DFT results

r²SCAN predicts that ScVPd6 (P4/mmm) has a minimum Pd–Pd interatomic distance of 2.73 Å, a V–Pd nearest-neighbor distance of 2.73 Å and a Sc–Pd nearest-neighbor distance of 2.77 Å.

r²SCAN gives Al$_{3}$InSr$_{4}$ (Pmm2) a minimum Al–Al interatomic distance of 2.67 Å, an In–Al nearest-neighbor distance of 2.78 Å, a Sr–Al nearest-neighbor distance of 3.42 Å and a Sr–In nearest-neighbor distance of 3.51 Å.

r²SCAN gives CPu$_{3}$Sb (Pm-3m) a Pu–C nearest-neighbor distance of 2.46 Å and a Pu–Sb nearest-neighbor distance of 3.48 Å.

r²SCAN predicts that CdZn2(BO3)2 (P1) has a B–O nearest-neighbor distance of 1.36 Å, a Zn–O nearest-neighbor distance of 1.92 Å and a Cd–O nearest-neighbor distance of 2.16 Å.

r²SCAN predicts that CuPd$_{4}$Sb$_{3}$Sr$_{2}$ (P-4m2) has a Pd–Cu nearest-neighbor distance of 2.61 Å, a Pd–Sb nearest-neighbor distance of 2.61 Å and a Sr–Cu nearest-neighbor distance of 3.46 Å.

r²SCAN predicts that Pd5AgBi2 (I4/mmm) has a Pd–Bi nearest-neighbor distance of 2.80 Å, a minimum Pd–Pd interatomic distance of 2.80 Å and a Pd–Ag nearest-neighbor distance of 2.86 Å.

r²SCAN predicts that Co$_{12}$Pt$_{17}$ (I-43m) has a minimum Co–Co interatomic distance of 2.34 Å, a Co–Pt nearest-neighbor distance of 2.55 Å and a minimum Pt–Pt interatomic distance of 2.71 Å.

r²SCAN gives TaNbGaC (P-3m1) a Nb–C nearest-neighbor distance of 2.18 Å, a Ta–C nearest-neighbor distance of 2.18 Å and a Ta–Ga nearest-neighbor distance of 2.82 Å.

r²SCAN predicts that V5Cr6Mn (Cmmm) has a V–Cr nearest-neighbor distance of 2.55 Å and a Cr–Mn nearest-neighbor distance of 2.56 Å.

r²SCAN predicts that CaAgTl (P-6m2) has an Ag–Tl nearest-neighbor distance of 2.84 Å and a Ca–Tl nearest-neighbor distance of 3.36 Å.

r²SCAN predicts that Cs3AcF7 (Cm) has a minimum F–F interatomic distance of 2.35 Å, an Ac–F nearest-neighbor distance of 2.40 Å and a Cs–F nearest-neighbor distance of 2.88 Å.

r²SCAN gives Al$_{3}$N$_{3}$V$_{4}$Zr$_{2}$ (C2/c) a V–N nearest-neighbor distance of 1.98 Å, a Zr–N nearest-neighbor distance of 2.27 Å and a minimum Al–Al interatomic distance of 2.61 Å.

r²SCAN gives Nb$_{2}$Si (P-62m) a Nb–Si nearest-neighbor distance of 2.52 Å.

r²SCAN gives AlIn$_{7}$Mg$_{4}$ (P-3m1) an In–Al nearest-neighbor distance of 2.93 Å and a Mg–In nearest-neighbor distance of 3.05 Å.

r²SCAN predicts that AtK$_{4}$O$_{5}$ (I4) has an At–O nearest-neighbor distance of 1.95 Å and a K–O nearest-neighbor distance of 2.67 Å.

r²SCAN gives Hf2Ta2Ir (I4/mmm) a minimum Ta–Ta interatomic distance of 2.80 Å and a Hf–Ir nearest-neighbor distance of 2.84 Å.